Simulation summary

Within r2SCAN+rVV10, monoclinic LaCeN2I (P21/m) is found to have an electrons per atom (filled shells, Ce 4f) of 1.0, a band centre from the valence band top (filled shells, Ce 4f) of -0.88 eV, an electrons per atom (filled shells, N 2p) of 3.7, a band centre from the valence band top (filled shells, N 2p) of -1.39 eV, an electrons per atom (filled shells, I 5p) of 5.3 and a band centre from the valence band top (filled shells, I 5p) of -3.09 eV.
Within r2SCAN+rVV10, hexagonal intermetallic Y6AlBi2 (P-62m) is found to have an electrons per atom (filled shells, Bi 6p) of 3.8 and a band centre from the Fermi level (filled shells, Bi 6p) of -3.24 eV.
CDO-type zeolite SiO2 (Cmcm) was studied in r2SCAN meta-GGA, where its electrons per atom (filled shells, Si 3p) equals 0.9, its band centre from the valence band top (filled shells, Si 3p) equals -4.71 eV, its electrons per atom (filled shells, O 2p) equals 5.2 and its band centre from the valence band top (filled shells, O 2p) equals -2.82 eV.
rhombohedral thorium rhenium iodide (ThReI) (R-3m) was studied in r2SCAN+rVV10, where its electrons per atom (filled shells, I 5p) equals 5.2 and its band centre from the Fermi level (filled shells, I 5p) equals -4.00 eV.
rhombohedral Ni2HfGeO6 (R3) was studied in r2SCAN+U, where its electrons per atom (filled shells, Ge 4p) equals 0.9, its band centre from the valence band top (filled shells, Ge 4p) equals -5.16 eV, its electrons per atom (filled shells, O 2p) equals 5.1 and its band centre from the valence band top (filled shells, O 2p) equals -3.08 eV.
La3Zr2TaN6 (C2/m) was studied in r2SCAN meta-GGA, where its electrons per atom (filled shells, La 5d) equals 1.7, its band centre from the Fermi level (filled shells, La 5d) equals -2.89 eV, its electrons per atom (filled shells, La 4f) equals 0.2, its band centre from the Fermi level (filled shells, La 4f) equals -2.49 eV, its electrons per atom (filled shells, Zr 4d) equals 2.1 and its band centre from the Fermi level (filled shells, Zr 4d) equals -4.01 eV.
Within r2SCAN+U, orthorhombic MnCr2TeO8 (Cmmm) is found to have an electrons per atom (filled shells, Mn 3d) of 4.8, a band centre from the valence band top (filled shells, Mn 3d) of -5.06 eV, an electrons per atom (filled shells, Cr 3d) of 4.0, a band centre from the valence band top (filled shells, Cr 3d) of -2.63 eV, an electrons per atom (filled shells, Te 5s) of 0.7 and a band centre from the valence band top (filled shells, Te 5s) of -11.24 eV.
tetragonal zirconium aluminum antimonide (Zr5AlSb2) (I4/mcm) was studied in r2SCAN meta-GGA, where its electrons per atom (filled shells, Sb 5p) equals 3.6 and its band centre from the Fermi level (filled shells, Sb 5p) equals -3.63 eV.
monoclinic La4PtAsS2 (P2/m) was studied in r2SCAN+rVV10, where its electrons per atom (filled shells, As 4s) equals 1.4, its band centre from the Fermi level (filled shells, As 4s) equals -10.35 eV, its electrons per atom (filled shells, As 4p) equals 3.7, its band centre from the Fermi level (filled shells, As 4p) equals -2.33 eV, its electrons per atom (filled shells, S 3p) equals 4.5 and its band centre from the Fermi level (filled shells, S 3p) equals -4.32 eV.
Within r2SCAN meta-GGA, Mn6ZnP4 (P-6m2) is found to have an electrons per atom (filled shells, Mn 3d) of 5.8, a band centre from the Fermi level (filled shells, Mn 3d) of -2.76 eV, an electrons per atom (filled shells, Zn 3d) of 10, a band centre from the Fermi level (filled shells, Zn 3d) of -7.64 eV, an electrons per atom (filled shells, P 3p) of 4.0 and a band centre from the Fermi level (filled shells, P 3p) of -4.67 eV.
Within r2SCAN meta-GGA, trigonal barium scandium titanium oxide (Ba3ScTi2O9) (P-3m1) is found to have an electrons per atom (filled shells, O 2p) of 5.1 and a band centre from the Fermi level (filled shells, O 2p) of -1.83 eV.
As2S5 (Fdd2) was studied in r2SCAN+rVV10, where its electrons per atom (filled shells, As 4s) equals 1.8, its band centre from the valence band top (filled shells, As 4s) equals -9.81 eV, its electrons per atom (filled shells, As 4p) equals 2.7, its electrons per atom (filled shells, S 3p) equals 4.3 and its band centre from the valence band top (filled shells, S 3p) equals -2.93 eV.
Within r2SCAN meta-GGA, tetragonal intermetallic La2AgAu3Sn4 (P-4m2) is found to have an electrons per atom (filled shells, Au 5d) of 9.6, a band centre from the Fermi level (filled shells, Au 5d) of -5.24 eV, an electrons per atom (filled shells, Sn 5s) of 1.5, a band centre from the Fermi level (filled shells, Sn 5s) of -7.64 eV, an electrons per atom (filled shells, Sn 5p) of 2.9 and a band centre from the Fermi level (filled shells, Sn 5p) of -3.19 eV.
monoclinic thallium indium gallium iodide (Tl2InGaI4) (P2/m) was studied in r2SCAN+rVV10, where its electrons per atom (filled shells, Tl 6s) equals 2.0, its band centre from the valence band top (filled shells, Tl 6s) equals -5.02 eV, its electrons per atom (filled shells, Tl 6p) equals 1.0, its electrons per atom (filled shells, In 5s) equals 1.9, its band centre from the valence band top (filled shells, In 5s) equals -3.13 eV and its electrons per atom (filled shells, In 5p) equals 1.0.
LaCrFeP2 (I-4m2) was studied in r2SCAN meta-GGA, where its electrons per atom (filled shells, La 5d) equals 2.2, its electrons per atom (filled shells, La 4f) equals 0.2, its band centre from the Fermi level (filled shells, La 4f) equals -2.07 eV, its electrons per atom (filled shells, Cr 3d) equals 5.2, its band centre from the Fermi level (filled shells, Cr 3d) equals -2.49 eV and its electrons per atom (filled shells, Fe 3d) equals 6.9.
Within r2SCAN+rVV10, Pb5GeCl12 (C2/m) is found to have an electrons per atom (filled shells, Pb 6s) of 2.0, a band centre from the valence band top (filled shells, Pb 6s) of -6.36 eV, an electrons per atom (filled shells, Pb 6p) of 1.2, an electrons per atom (filled shells, Ge 4s) of 2.0, a band centre from the valence band top (filled shells, Ge 4s) of -5.54 eV and an electrons per atom (filled shells, Ge 4p) of 1.4.
Within r2SCAN meta-GGA, monoclinic ScZrFe2Ge2C (Cm) is found to have an electrons per atom (filled shells, Sc 3d) of 1.9, a band centre from the Fermi level (filled shells, Sc 3d) of -2.46 eV, an electrons per atom (filled shells, Zr 4d) of 3.1, a band centre from the Fermi level (filled shells, Zr 4d) of -2.87 eV, an electrons per atom (filled shells, Fe 3d) of 6.7 and a band centre from the Fermi level (filled shells, Fe 3d) of -3.05 eV.
rhombohedral HfTiCN (R3m) was studied in r2SCAN meta-GGA, where its electrons per atom (filled shells, N 2p) equals 4.2 and its band centre from the Fermi level (filled shells, N 2p) equals -5.07 eV.
Within r2SCAN+rVV10, triclinic C22H18N2O4 (P-1) is found to have an electrons per atom (filled shells, N 2p) of 3.6 and a band centre from the valence band top (filled shells, N 2p) of -4.14 eV.
monoclinic C7H11ClN2OS (C2) was studied in r2SCAN+rVV10, where its electrons per atom (filled shells, C 2p) equals 2.7, its band centre from the valence band top (filled shells, C 2p) equals -5.55 eV, its electrons per atom (filled shells, H 1s) equals 0.6, its band centre from the valence band top (filled shells, H 1s) equals -5.80 eV, its electrons per atom (filled shells, O 2p) equals 4.8 and its band centre from the valence band top (filled shells, O 2p) equals -3.53 eV.
Within r2SCAN meta-GGA, cubic lanthanum aluminum germanide (La4AlGe) (F-43m) is found to have an electrons per atom (filled shells, La 5d) of 2.1, a band centre from the Fermi level (filled shells, La 5d) of -1.30 eV, an electrons per atom (filled shells, La 4f) of 0.1, a band centre from the Fermi level (filled shells, La 4f) of -1.01 eV, an electrons per atom (filled shells, Al 3p) of 2.1 and a band centre from the Fermi level (filled shells, Al 3p) of -1.63 eV.
tetragonal strontium manganese iridium germanide (SrMnIrGe2) (I-4m2) was studied in r2SCAN meta-GGA, where its electrons per atom (filled shells, Mn 3d) equals 5.7, its band centre from the Fermi level (filled shells, Mn 3d) equals -2.98 eV, its electrons per atom (filled shells, Ir 5d) equals 8.2, its band centre from the Fermi level (filled shells, Ir 5d) equals -3.03 eV, its electrons per atom (filled shells, Ge 4s) equals 1.5 and its band centre from the Fermi level (filled shells, Ge 4s) equals -9.11 eV.
N2H9InP2O8 (Fdd2) was studied in r2SCAN meta-GGA, where its electrons per atom (filled shells, N 2p) equals 4.2, its band centre from the valence band top (filled shells, N 2p) equals -6.96 eV, its electrons per atom (filled shells, H 1s) equals 0.4, its band centre from the valence band top (filled shells, H 1s) equals -7.16 eV, its electrons per atom (filled shells, In 5s) equals 0.5 and its band centre from the valence band top (filled shells, In 5s) equals -6.38 eV.
Within r2SCAN+rVV10, rhombohedral rubidium actinium uranium telluride (Rb4AcU3Te8) (R-3m) is found to have an electrons per atom (filled shells, Rb 4p) of 6.0, a band centre from the valence band top (filled shells, Rb 4p) of -12.21 eV, an electrons per atom (filled shells, Ac 6d) of 1.9, an electrons per atom (filled shells, Ac 5f) of 0.4, a band centre from the valence band top (filled shells, Ac 5f) of -3.27 eV and an electrons per atom (filled shells, U 6d) of 1.9.